DFT results

KBaPSe4 [Pnma], (101) surface
functional: r2SCAN+rVV10
surface electron affinity (semilocal DFT): 3.28 eV
surface ionization potential (semilocal DFT): 4.72 eV

cesium silver bismuth fluoride (Cs2AgBiF6) [Fm-3m], (100) surface
functional: r2SCAN+rVV10
remark: about 1.3 eV more on a face of like energy
surface electron affinity (semilocal DFT): 1.19 eV
surface ionization potential (semilocal DFT): 4.32 eV

potassium molybdenum fluoride (K2MoF5) [C2/c], (100) surface
functional: r2SCAN+rVV10
surface electron affinity (semilocal DFT): 0.58 eV
surface ionization potential (semilocal DFT): 3.10 eV

calcium tantalum oxide (CaTaO4) [P-1], (110) surface
functional: r2SCAN+rVV10
surface electron affinity (semilocal DFT): 2.61 eV
surface ionization potential (semilocal DFT): 6.59 eV

Zn3(AsO4)2 (011) [P2_1/c]
functional: r2SCAN
surface electron affinity (semilocal DFT): 5.05 eV
surface ionization potential (semilocal DFT): 8.09 eV

BaBe(PO4)F (010) [Cc]
functional: r2SCAN+rVV10
surface electron affinity (semilocal DFT): 0.56 eV
surface ionization potential (semilocal DFT): 7.67 eV